Simulation summary

r²SCAN gives intermetallic ScZr2Cu3Al3 in Amm2 a cell volume V (18 atoms) of 297.0 Å³.

r²SCAN+rVV10 gives C8H16CuN8Ni in P-1 a unit-cell volume of 315.2 Å³ and a number of formula units Z of 1.

r²SCAN predicts that intermetallic Ba4Ga4Al in P42/n has a cell volume V of 613.8 Å³ and a number of formula units Z of 2.

r²SCAN+rVV10 predicts that Cs2KAs in F-43m has a cell volume (Z = 4) of 611.8 Å³.